Computed values

Q: What does anisotropic Eliashberg theory in r²SCAN give for Ti5B6 (space group Cmmm)?
A: The superconducting temperature by anisotropic Eliashberg theory in r2SCAN, with any correction for spin-orbit coupling is 0.0 K.

Task: estimate the r²SCAN result for elpasolite (AlNaK2F6).
Answer: bulk modulus 54 GPa

Q: What does r²SCAN+U give for CoHgCuF6 (space group C2/c, No. 15)?
A: The sizes of spin moments (with spin-orbit coupling, Cu) is 0.76 μB and the sizes of spin moments (with spin-orbit coupling, Co) is 2.63 μB.

Task: estimate the r²SCAN + SOC result for Zn4Se3S (space group R3m).
Answer: undoped carriers of each sign (900 K) 3e+14 per cm³

Q: What does r²SCAN give for Au3GeBi (space group Imma, No. 74)?
A: The electrons per atom (filled shells, Au 5d) is 9.7, the band centre from the Fermi level (filled shells, Au 5d) is -4.70 eV, the electrons per atom (filled shells, Ge 4s) is 1.6, the band centre from the Fermi level (filled shells, Ge 4s) is -8.83 eV, the electrons per atom (filled shells, Ge 4p) is 2.9 and the band centre from the Fermi level (filled shells, Ge 4p) is -3.68 eV.

Task: estimate the r²SCAN+U result for GaNiZnO4 (space group C2/c, No. 15) (T/K = 300).
Answer: lattice thermal conductivity within one 100 nm grain (a) 11 W/(m K), lattice thermal conductivity within one 100 nm grain (b) 9.7 W/(m K) and lattice thermal conductivity within one 100 nm grain (c) 11 W/(m K)

Task: estimate the HSE result for Y2RuO6 (space group P21/c).
Answer: calculated band gap 1.25 eV

Task: estimate the r²SCAN result for the (001) surface of IrF4 (space group Fdd2) (ending in 2 F over IrF2, from the bulk band edges).
Answer: surface electron affinity 8.38 eV

Task: estimate the the study of adsorption in HSE06 (starting from r²SCAN+rVV10's structures) result for the (010) surface of Bi4Se3S3 (space group Pmc21).
Answer: adsorption energy of CO by HSE06 -0.01 eV

Q: What does r²SCAN give for ScCsTe2 (space group R-3m, No. 166)?
A: The lattice thermal conductivity in its best direction at 300 K by the Boltzmann equation in r2SCAN is 2.11 W/(m K).

Task: estimate the r²SCAN result for InMnNa2S4 (space group P2/m, No. 10).
Answer: energy of formation -1.09 eV/atom

Task: estimate the HSE result for TiSr4N4 (space group P-1, No. 2).
Answer: calculated least direct gap 2.17 eV

Task: estimate the r²SCAN+rVV10 result for C3H6N2O4 (space group P21/c, No. 14).
Answer: energy above hull 425 meV/atom, cohesive energy 4.28 eV/atom and density 1.71 g/cm³

Task: estimate the r²SCAN+rVV10 result for a CaTa4O11 (10-12)/ScAlN2 (010) [wurtzite (10-10)] junction.
Answer: shortest distance across 1.96 Å and interface dipole 1.96 eV

Q: What does r²SCAN give for the (111) surface of GdAl2 (space group Fd-3m) (ending in Gd over Al)?
A: The work function is 3.11 eV.

Task: estimate the r²SCAN result for RhPtO2 (space group R-3m, No. 166).
Answer: width of hyperbolic range 0.75 eV and mean interband ε2 from 800 to 2500 nm 6.2